Computed values

We ran PBEsol on PtAg3 (Pm-3m) (remark: doubtful) and found that its density of states within about 0.2 eV of the Fermi energy is 0.296 states/eV per atom.
We ran LDA on TiCuAl (Imma) and found that its density of states within about 0.2 eV of the Fermi energy is 1.043 states/eV per atom, its near-E_F spin polarization is -13.90 % and its maximum local spin moment is 0.502 Bohr magnetons.
When La₂PBr₂ (P3̄m1, #164) is calculated with rev-vdW-DF2, the density of states within about 0.2 eV of the Fermi energy is 0.364 states/eV per atom.
We ran PBEsol on PdWTiHf (P4mm, #99) and found that its density of states within about 0.2 eV of the Fermi energy is 0.675 states/eV per atom, its average band velocity magnitude at E_F is 4.013 10⁵ m/s, its shear modulus (VRH average) is 65.70 GPa, its aggregate Young's modulus Y (VRH) is 175.8 GPa, its stiffness matrix element C11 is 265.3 GPa and its stiffness matrix element C12 is 151.1 GPa.
When Al₂GaMg₂ (P2/m, #10) is calculated with AM05, the density of states within about 0.2 eV of the Fermi energy is 0.367 states/eV per atom.
When AlZnY₂ (Fm3̄m, #225) is calculated with vdW-DF3-opt1, the density of states within about 0.2 eV of the Fermi energy is 0.639 states/eV per atom and the average band velocity magnitude at E_F is 3.528 10⁵ m/s.
When Sn₂AgTe₃ (Immm, #71) is calculated with LDA, the density of states within about 0.2 eV of the Fermi energy is 0.409 states/eV per atom.
We ran revTPSS on In₃AgIr₂Y₃ (P6̄2m, #189) and found that its density of states within about 0.2 eV of the Fermi energy is 0.624 states/eV per atom.